DFT results

compound & symmetry & case & method & remark & result \\
\hline
Fe2Be & I4/mcm & - & r²SCAN & - & density 6.55 g cm⁻³; decomposition energy ΔE$_{d}$ (compound minus competing phases) 57 meV atom⁻¹; atomization energy per atom 4.44 eV per atom; electronic density of states at the Fermi level N(E$_{F}$) 0.50 per eV per atom \\
K$_{2}$Te(111) (Fm-3m) on MgBe$_{2}$N$_{2}$(0001) (P-3m1) & - & - & r2SCAN+rVV10 with HSE06 band edges & - & VBO (K$_{2}$Te relative to MgBe$_{2}$N$_{2}$) 0.349 eV; CBO (K$_{2}$Te relative to MgBe$_{2}$N$_{2}$) -2.30 eV \\
galena (PbS) & - & Mo interstitial (Mo$_\text{i}$) & r2SCAN+rVV10 with HSE06 band edges & further charges may be stable & transition level (+4/+3) above E$_{v}$ 0.47 eV; transition level (+4/+3) below E$_{c}$ 0.34 eV; triple donor level (+3/+2) above E$_{v}$ 0.63 eV; triple donor level (+3/+2) below E$_{c}$ 0.18 eV \\
TiSiO$_{4}$ & I4$_{1}$/a, tetragonal & - & GGA-PBEsol & doubtful: it relaxed to a cell whose proportions differ from the given one's by over 8% & calculated band-gap energy 2.53 eV \\
TiVCN & I4$_{1}$md, tetragonal & - & mBEEF & - & formation energy -1.09 eV per atom \\
PtNiSbO$_{6}$ & P4$_{2}$nm, tetragonal & - & r2SCAN+U & - & modulus of the Ni atomic spin moment with SO coupling 1.73 μB; modulus of the Pt atomic spin moment with SO coupling 0.25 μB; modulus of the O atomic spin moment with SO coupling 0.11 μB; total spin moment (SOC included) 2.81 μB per formula unit \\
Zn4InGaO7 & P63/mmc & - & r²SCAN & - & shear elastic modulus 53.0 GPa; Young's modulus E 144 GPa; lateral contraction ratio ν 0.35; density 6.06 g cm⁻³; K 164 GPa; universal anisotropy 0.15 \\
Ti4RuPd & P4/mmm & -3% biaxial strain in the (001) plane & GGA-PBEsol & - & frequency of the lowest Γ-point optical mode (negative values denote imaginary frequencies) 103.6 cm-1 \\
IrCo$_{2}$La$_{6}$ & P-31m, trigonal & - & r2SCAN+rVV10 & - & K 20.2 GPa \\
Ba$_{6}$Te$_{5}$Se & C2/m, monoclinic & - & r2SCAN+rVV10 & - & V$_{zz}$ at the Se nucleus 0.158 ×10²¹ V/m²; asymmetry parameter of the electric field gradient at Se 0.02 \\
InZn$_{3}$Pd$_{4}$La$_{2}$ & P-4m2, tetragonal & neutral vacancy on the Pd sublattice (VPd) (site 2 of 3), supercell size: 30 atoms & GGA-PBEsol & - & electronic DOS in a window of about ±0.4 eV centered on the Fermi energy 0.584 states/eV per atom \\
P42/mnm FeF2(101) on P63/mmc BaNiO3(10-10) & - & - & r2SCAN+rVV10 & - & separation work 0.824 J/m2; minimum distance across the interface d$_{min}$ 1.89 Å; interface dipole barrier 1.39 eV \\